formula & symmetry & system & functional & remark & formation energy ΔE$_{f}$ with the Fermi level at the center of the bandgap [eV] \\
\hline
Sr3Al2P4 & C2/c & S on P's site, site 8f at 0.16 0.08 0.58, in the growth that favours it most & r2SCAN with HSE06 band edges & - & 0.62 \\
Be$_{2}$RbP$_{3}$O$_{10}$ & C2/c & $\mathrm{V_{O}}$, 8f position, fractional coordinates 0.2, 0.12, 0.6, synthesis conditions most favouring the defect & r2SCAN with HSE06 band edges & further charges may be stable & 1.64 \\
Y$_{7}$LaO$_{12}$ & C2/c & $\mathrm{Ni_{Y}}$, 8f position, fractional coordinates 0.22, 0.25, 0.72, synthesis conditions most favouring the defect & r2SCAN with HSE06 band edges & further charges may be stable & 1.75 \\
wurtz-stannite CdCu$_{2}$SiSe$_{4}$ & - & $\mathrm{V_{Cu}}$, growth conditions giving the lowest defect formation energy & r2SCAN with HSE06 band edges & - & 0.01 \\
spurrite Ca$_{5}$Si$_{2}$O$_{11}$C & - & $\mathrm{Ca_{i}}$, growth conditions giving the lowest defect formation energy & r2SCAN with HSE06 band edges & further charges may be stable & 1.67 \\
Sr$_{2}$BaO$_{3}$ & Immm & $\mathrm{N_{O}}$, 4j site at (0.5, 0, 0.18), most favorable growth conditions for the defect & r2SCAN with HSE06 band edges & - & 1.25 \\
Cu$_{2}$La$_{2}$O$_{2}$TeS & P4mm & $\mathrm{N_{S}}$, growth conditions giving the lowest defect formation energy & r2SCAN with HSE06 band edges & further charges may be stable & 3.08 \\
Ca3Cu2Zn2As4 & P-3m1 & C on As's site, site 2d at 1/3 2/3 0.39, in the growth that favours it most & r2SCAN with HSE06 band edges & - & 1.88 \\
rocksalt lead(II) selenide & - & $\mathrm{La_{Pb}}$, growth conditions giving the lowest defect formation energy & r2SCAN+rVV10 with HSE06 band edges & further charges may be stable & -0.14 \\
monoclinic GaTe & C2/m & Br on Te's site, site 4i at 0.04 0 0.33, in the growth that favours it most & r2SCAN+rVV10 with HSE06 band edges & - & 1.00 \\
1T-platinum(IV) sulfide & P$\bar{3}$m1 & $\mathrm{O_{S}}$, growth conditions giving the lowest defect formation energy & r2SCAN+rVV10 with HSE06 band edges & - & 1.26 \\
CaAl2O4 & P21/c & Ho on Ca's site, site 4e at 0.47 0.24 0.15, in the growth that favours it most & r2SCAN with HSE06 band edges & further charges may be stable & -0.81 \\
Y2(CN2)3 & R-3c & O on N's site, in equilibrium with the phases into which the crystal would decompose & r2SCAN with HSE06 band edges & - & 2.56 \\
ZrGe$_{2}$O$_{6}$ & C2/c & $\mathrm{Ge_{Zr}}$, growth conditions giving the lowest defect formation energy & r2SCAN with HSE06 band edges & - & 0.86 \\
ordered Mg$_{0.8}$Zn$_{0.2}$Se & R3m & $\mathrm{Al_{Mg}}$, at (0, 0, 0.4) on Wyckoff site 3a, growth optimized to form this defect & r2SCAN+rVV10 with HSE06 band edges & - & -0.49 \\
Sr$_{2}$TiO$_{9}$P$_{2}$ & Cc & $\mathrm{V_{Sr}}$, at (-0.0, 0.04, -0.0) on Wyckoff site 4a, growth optimized to form this defect & r2SCAN with HSE06 band edges & - & 1.93 \\
BaAs$_{2}$ & Pc & $\mathrm{Te_{As}}$, at (0.9, 0.35, 0.71) on Wyckoff site 2a, growth optimized to form this defect & r2SCAN+rVV10 with HSE06 band edges & - & 1.71 \\
chalcopyrite copper indium diselenide & I$\bar{4}$2d & $\mathrm{H_{i}}$, growth conditions giving the lowest defect formation energy & r2SCAN with HSE06 band edges & - & 1.47 \\
2H-WS2 & P63/mmc & interstitial N, in the growth that favours it most & r2SCAN+rVV10 with HSE06 band edges & - & 3.42 \\
K2NiF4-type barium orthostannate & - & $\mathrm{O_{i}}$, growth conditions giving the lowest defect formation energy & r2SCAN with HSE06 band edges & further charges may be stable & 1.97 \\
Sc2S3 & P-1 & interstitial Sc, in the growth that favours it most & r2SCAN with HSE06 band edges & further charges may be stable & -1.30 \\
Cd$_{2}$Cu$_{2}$Ba$_{2}$S$_{5}$ & C2/m & $\mathrm{V_{Cd}}$, growth conditions giving the lowest defect formation energy & r2SCAN with HSE06 band edges & - & 0.63 \\
SrBa$_{2}$SeO$_{6}$ & Fm$\bar{3}$m & $\mathrm{K_{Ba}}$, growth conditions giving the lowest defect formation energy & r2SCAN with HSE06 band edges & further charges may be stable & 0.29 \\
chalcopyrite BeSiP$_{2}$ & - & $\mathrm{Si_{Be}}$, growth conditions giving the lowest defect formation energy & r2SCAN with HSE06 band edges & further charges may be stable & 0.44 \\
Bi4SnTe7 & P-3m1 & Te vacancy, site 2d at 1/3 2/3 0.65, in the growth that favours it most & r2SCAN+rVV10 with HSE06 band edges & further charges may be stable & 1.32 \\
β-strontium aluminate & P6$_{3}$ & $\mathrm{Sr_{i}}$, growth conditions giving the lowest defect formation energy & r2SCAN with HSE06 band edges & further charges may be stable & -1.01 \\
GaZn$_{2}$PN$_{4}$ & I$\bar{4}$ & $\mathrm{N_{i}}$, chemical potentials set by the host's decomposition products & r2SCAN with HSE06 band edges & - & 5.73 \\
MgCaBaSbP & Cmc2$_{1}$ & $\mathrm{V_{P}}$, growth conditions giving the lowest defect formation energy & r2SCAN+rVV10 with HSE06 band edges & - & 0.84 \\
NiMgLa$_{2}$O$_{6}$ & R$\bar{3}$ & $\mathrm{Li_{Mg}}$, growth conditions giving the lowest defect formation energy & r2SCAN with HSE06 band edges & - & 0.48 \\
γ-tellurium dioxide & - & $\mathrm{Sn_{Te}}$, growth conditions giving the lowest defect formation energy & r2SCAN with HSE06 band edges & further charges may be stable & 2.56 \\
SrIn2P2 & P63/mmc & N on P's site, in the growth that favours it most & r2SCAN+rVV10 with HSE06 band edges & - & 1.48 \\
Y2Si2O7 & P21/m & C on O's site, site 2e at 0.99 0.25 0.34, in the growth that favours it most & r2SCAN with HSE06 band edges & further charges may be stable & 4.39 \\